Li2Ga2GeS6 (Fdd2) by DFT-r2SCAN -> Cv(50 K) 60 J/(mol K), Cv(100 K) 135 J/(mol K), Cv(200 K) 214 J/(mol K), Cv(298 K) 243 J/(mol K), Cv(600 K) 266 J/(mol K), Cv(1000 K) 272 J/(mol K)
GaSiTe3 (P-31m) by r²SCAN+rVV10 -> Cv(50 K) 57.5 J/(mol K), Cv(100 K) 89.5 J/(mol K), Cv(200 K) 110.0 J/(mol K), Cv(298 K) 117.0 J/(mol K), Cv(600 K) 122.5 J/(mol K), Cv(1000 K) 124.0 J/(mol K)
tantalum niobium germanide TaNb2Ge6 (C222) by PBEsol+DMFT -> γel 10.998 mJ/(mol K²)
MgHfCoNi intermetallic (F-43m) by DFT-r2SCAN -> convex hull distance ΔE_hull 57 meV per atom, cohesion energy 4.62 eV/atom, density of states at the Fermi level 0.40 per eV per atom, band-structure Sommerfeld coefficient γ_band 3.76 mJ/(mol K²), density 9.03 g/cm3, E_form (SOC) -0.257 eV/atom
CoBi3 intermetallic (P2_1/c) by r²SCAN+rVV10 -> convex hull distance ΔE_hull 133 meV per atom, cohesion energy 3.03 eV/atom, density of states at the Fermi level 0.45 per eV per atom, band-structure Sommerfeld coefficient γ_band 4.24 mJ/(mol K²), density 10.84 g/cm3, E_form (SOC) 0.177 eV/atom
YMg4Ag intermetallic (P-62m) by DFT-r2SCAN -> convex hull distance ΔE_hull 0.0 meV per atom, cohesion energy 2.47 eV/atom, density of states at the Fermi level 0.63 per eV per atom, band-structure Sommerfeld coefficient γ_band 8.88 mJ/(mol K²), density 3.57 g/cm3
Y3Co7Cu2 intermetallic (R-3m) by DFT-r2SCAN -> convex hull distance ΔE_hull 38 meV per atom, cohesion energy 4.55 eV/atom, density of states at the Fermi level 0.47 per eV per atom, band-structure Sommerfeld coefficient γ_band 13.3 mJ/(mol K²), density 7.53 g/cm3
Sc6NiGa5 (Cmmm), (010) surface, 6.9 Å film by PBEsol+DMFT -> γel 28.54 mJ/(mol K²)